DFT results

r2SCAN+rVV10 gives AuNbS₃ [P2₁/m] an electron m* (∥ b) of 0.39 m₀, an electron effective mass m_e* at 10° to [101] of 0.62 m₀ and a [101̄]-direction electron mass of 0.87 m₀.